DFT results

BiSnO2Br (space group I4mm)
functional: r²SCAN+rVV10
cell volume V: 198.3 Å³
number of formula units Z: 2

SnGe6C (space group P3m1)
functional: GFN1-xTB (tight binding)
unit-cell volume: 174.5 Å³
number of formula units Z: 1

MoCrAs2P2 (space group Cm)
functional: PET-OMat-S (machine-learned potential)
unit cell volume: 179.5 Å³
number of formula units Z: 2

NiVHfB6 (space group Pmma)
functional: r²SCAN
unit cell volume: 151.2 Å³
number of formula units Z: 2

Ga2AgRh4Mn (space group P4/mmm)
functional: r²SCAN
volume of the conventional unit cell: 112.6 Å³
number of formula units Z: 1

C6H11I3N2O (space group P2_1/c)
functional: r²SCAN
unit cell volume: 1343 Å³
number of atoms in the cell: 92
volume per atom: 14.60 Å³

Al6GaSb7 (space group R3m)
functional: GGA-PBEsol
volume of the unit cell (hexagonal axes): 1222 Å³
number of atoms in the cell: 42

Bi2CdK2Rb2 (space group R-3m)
functional: GGA-PBEsol
unit-cell volume (hexagonal axes, 21 atoms): 1004 Å³

AlB2-type YB2
functional: HSE
volume of the conventional unit cell: 36.04 Å³
number of atoms in the cell: 3

Ag5SbS4 (space group Cmc2_1)
functional: r²SCAN+rVV10
volume of the conventional unit cell: 822.4 Å³
number of formula units Z: 4
volume per atom: 20.56 Å³

CdB2PbO6 (space group R-3)
functional: r²SCAN+rVV10
volume of the unit cell (hexagonal axes): 335.3 Å³
number of formula units Z: 3

In3As2 (space group P-3m1)
functional: SOGGA11
unit cell volume: 129.4 Å³
number of formula units Z: 1

Mg2Ba2As2O (space group I4/mmm)
functional: GGA-PBEsol
cell volume: 322.9 Å³
number of atoms in the cell: 14

Sn3Y2 (space group P4/m)
functional: r²SCAN
volume of the unit cell (Z = 2): 265.4 Å³
volume per atom: 26.54 Å³

AlGa6N2As5 (space group Cm)
functional: PET-OMat-S (machine-learned potential)
cell volume V (Z = 2): 549.0 Å³

Cd4SeS3 (space group P-43m)
functional: SCAN
cell volume (8 atoms): 207.4 Å³
volume per atom: 25.92 Å³